First-principles data

| Compound | Space group | Case | Method | Remark | Result |
|---|---|---|---|---|---|
| MgPt₃Cu₂ | Cmmm | - | r2SCAN | - | density of states at the Fermi level with spin-orbit coupling 0.44 per eV per atom; cohesive energy including spin-orbit coupling 4.56 eV/atom |
| CsLi₂Cu₂Br₆ | C2/m | - | r2SCAN+U+rVV10 | - | 3d-projected local density of states at the Fermi level per eV per copper atom 0.27; 4p-projected local density of states at the Fermi level per eV per bromine atom 0.10 |
| cristobalite-like boron orthophosphate | - | N-for-O substitution (N_O), optimal growth conditions for forming the defect | r2SCAN with HSE06 band edges | - | formation energy at the VBM for charge state +1 0.95 eV; formation energy at the VBM for charge state 0 2.58 eV; formation energy at the VBM for charge state -1 6.51 eV |
| KPd2GaSe4 | P4/nmm | - | HSE06 | - | theoretical E_gap 1.10 eV |
| Cu4TiSe4 | I-42m | at 300 K | r2SCAN | - | third-order anharmonic force in classically sampled thermal configurations as a percent of the harmonic force 21; percent of heat-carrying phonon scattering due to four-phonon processes 12; coherences' conductivity κ_C as a percentage of total lattice thermal conductivity 3 |
| LiTaO₂ | P6₃/mmc | - | r2SCAN | - | thermal pressure coefficient along the a axis at room temperature 5.3 MPa/K; thermal pressure coefficient along the b axis at room temperature 5.3 MPa/K; temperature derivative of thermal pressure in the c direction at room temperature 5.3 MPa/K |
| CdSiAsP | Cc | - | r2SCAN | - | volume per atom 22.5 Å3/atom |
| BiCu2O4 | Fddd | - | r2SCAN+U | - | nearest-neighbour Cu–O distance 1.94 Å; nearest-neighbour Bi–O distance 2.23 Å |
| CoMnCrO₄ | Imma | - | r2SCAN+U | - | Curie–Weiss temperature -101 K |
| Ta₂C (10-10)/ScAlN₂ (100) [wurtzite (11-20)] | - | - | r2SCAN+rVV10 | this method failed a lab check: work of separation | W_sep 2.97 J/m² |
| HfMo₂Fe₉ | R-3m | - | r2SCAN | - | hafnium site moment -0.41 μB; molybdenum site moment -0.14 μB |
| CuPN₂ | I-42d | Cd-for-Cu substitution (Cd_Cu) | HSE06 | further charges may be stable | (0/1+) donor level above the valence band 3.23 eV; (0/1+) donor level below the conduction band 0.05 eV |
| Ca₂Ir₂InGa₃ | Cm | - | r2SCAN | - | elastic stiffness C46 3.1 GPa |
| Sr₃Al₄O₉ | P-1 | - | r2SCAN | - | rms vibrational amplitude of strontium along a single axis at T = 298 K 0.087 Å; rms vibrational amplitude of aluminum along a single axis at T = 298 K 0.075 Å; rms vibrational amplitude of oxygen along a single axis at T = 298 K 0.096 Å |
| SiP₂O₆F₂ | P-3 | biaxially strained by +1.5% in the (0001) plane, cell otherwise fixed | HSE06+BSE | - | binding energy of the lowest Q = 0 exciton 1.454 eV; index of refraction n at a wavelength of 589 nm accounting for electron-hole attraction 1.594 |
| Y₅AgS₈ | I-4 | - | r2SCAN | - | electron Fröhlich coupling constant 1.92; stabilisation energy of the electron polaron 67 meV; polaron mass for electrons 1.6 m0; α_h 2.31; stabilisation energy of the hole polaron 82 meV; hole-polaron mass m_pol 2.4 m0 |
| Ba2MnScTe5 | Cmc21 | - | r2SCAN+rVV10 | - | logarithmic derivative of the magnetic moment with respect to volume 0.22; modulus of hydrostatic compression 31.5 GPa |
| orthorhombic dicalcium stannide | - | - | r2SCAN | - | ε_∞ 14.2; ε_ionic 10.1; refractive index (RI) 3.77; optical birefringence 0.237; below-bandgap Fresnel reflectance 0.337; electronic polarizability α_e 18.6 Å³ per formula unit |
| NbAuZn4 | P6/mmm | - | r2SCAN | - | magnitude of C_Q(Zn) 17.7 MHz; max. NQR freq. (Zn) 5.32 MHz |
| VPt₆Sn | P4/mmm | - | r2SCAN | - | 3d-projected local density of states at the Fermi level per eV per vanadium atom 0.80; 5d-projected local density of states at the Fermi level per eV per platinum atom 0.49; 5s-projected local density of states at the Fermi level per eV per tin atom 0.014; 5p-projected local density of states at the Fermi level per eV per tin atom 0.14 |
| InSbTe2 | C2/m | at 1 GPa | SCAN0 | - | theoretical E_gap 1.19 eV |
| Ba₂CuAg₃Sb₄ | P-4m2 | - | r2SCAN+rVV10 | - | Ba-site V_zz 2.56 ×10²¹ V/m²; EFG asymmetry parameter η at the Ba site 0.04; magnitude of C_Q(Ba) 14.6 MHz; max. NQR freq. (Ba) 7.31 MHz; Cu-site V_zz 0.16 ×10²¹ V/m²; EFG asymmetry parameter η at the Cu site 0.00 |
| Ti5C4N | Immm | +2.25% biaxial strain in the (010) plane, other dimensions held | PBEsol | - | theoretical E_gap 0.00 eV |
| Cs₂KRbO₄Cl₂ | Cm | - | r2SCAN | - | crystallographic density D_x 3.090 g/cm3; mean distance to the closest neighbouring atom 2.359 Å; unit-cell parameter a 15.66 Å; unit-cell edge length b 4.847 Å; c 7.583 Å; angle β between the conventional lattice vectors a and c 101.2 degrees |
| AgZn₃InS₅ | P1 | antisite In on the Zn sublattice (In_Zn), 1a (0.0, 0.19, 0.59), allowed μ_i giving the lowest defect ΔH_f | r2SCAN with HSE06 band edges | - | formation energy at the VBM for charge state +1 -1.21 eV; formation energy at the VBM for charge state 0 1.16 eV; formation energy at the VBM for charge state -1 3.85 eV |
| Ruddlesden–Popper Nd₂Ti₂O₅S₂ | - | - | r2SCAN + spin-orbit coupling | The undoped crystal's own electrons and holes change the coefficient by 10 μV/K or more up to 10¹⁸ per cm³ at 900 K, and the second set's often at heavier doping and lower temperature too. Those values hang on the gap, and on giving electrons and holes the same relaxation time. r2SCAN usually makes a gap too narrow. In the DFT code and without spin-orbit coupling, HSE06 gives these bands a gap of 2.02 eV | Seebeck coefficient α at 600 K without doping 12 μV/K; Seebeck coefficient α at 900 K without doping -62 μV/K |
| TiCo₂NiSi₂ | P2₁/m | (010) surface, 3.6 Å slab | HSE06 | - | density of states N(E) averaged over approximately E_F ± 0.2 eV 0.443 states/eV per atom |
| NiIr₃ | I4/mmm | - | r2SCAN+rVV10 | - | formation energy from the elements 0.01 eV/atom |
| SrMgIr₂Si | P4/nmm | - | r2SCAN | - | shear modulus μ 62.0 GPa; elastic modulus 159 GPa; Poisson coefficient 0.28; crystallographic density D_x 9.27 g/cm3; modulus of hydrostatic compression 120 GPa; universal anisotropy 0.14 |
| HfPtS₄ | P-3m1 | -2% (0001) biaxial strain | Hartree-Fock | - | theoretical direct gap E_g,dir 8.386 eV |
| TeAsI | P6₃mc | - | LDA | - | compression modulus 30 GPa |
| CoPt₄Cu₅ | P-1 | - | r2SCAN | - | Co spin moment magnitude (with SOC) 2.25 μB; total spin magnetic moment with spin-orbit coupling 2.75 μB per formula unit |